First-principles data

Compound	Space group	Functional	γ [mJ/(mol K²)]
tetragonal Co₃Zn	P4/mmm, no. 123	PBEsol+DMFT	63.16